{"formula": "Tl3Er2TmTe6", "sg": "C2/m", "xc": "r2SCAN+rVV10", "electron mass (along a) [m_e]": 0.36, "electron mass (along b) [m_e]": 0.37, "electron mass (normal to the ab plane) [m_e]": 3.2}
{"formula": "HfRuAl2", "sg": "I-4m2", "xc": "DFT (PBEsol)", "volume [Å³ per atom]": 15.5}
{"formula": "amorphous Ag21As34Se23S22", "xc": "r2SCAN with HSE06's shift", "remark": "a learned potential made the glass; this method failed a lab check: Tauc gap, between like materials", "calculated Tauc gap [eV]": 0.872}
{"formula": "Ir3Zr/amorphous Al2O3", "xc": "r2SCAN meta-GGA", "remark": "a learned potential made the glass; this method failed a lab check: effective work function on HfO₂", "effective work function [eV]": 4.344}
{"formula": "orthorhombic triiron boride", "sg": "Pnma", "xc": "r2SCAN meta-GGA", "mean Bader basin volume (Fe) [Å³]": 10.4, "mean Bader basin volume (B) [Å³]": 8.6}
{"formula": "AgBS2", "sg": "R3c", "case": "holes", "xc": "r2SCAN with spin–orbit coupling", "Seebeck coefficient at 300 K (doping 1e+18 per cm³) [μV/K]": 619, "Seebeck coefficient at 300 K (doping 1e+19 per cm³) [μV/K]": 421, "Seebeck coefficient at 300 K (doping 1e+20 per cm³) [μV/K]": 226, "Seebeck coefficient at 300 K (doping 1e+21 per cm³) [μV/K]": 61}
{"formula": "La3Rh6Sb2", "sg": "Im-3m", "xc": "r2SCAN meta-GGA", "energy of formation [eV per atom]": -0.81}
{"formula": "CsLa2AgSe4", "sg": "Cmcm", "xc": "r2SCAN+rVV10", "mean Bader charge (Cs) [e]": 0.78, "mean Bader charge (Ag) [e]": 0.18, "mean Bader charge (La) [e]": 1.85, "mean Bader charge (Se) [e]": -1.17}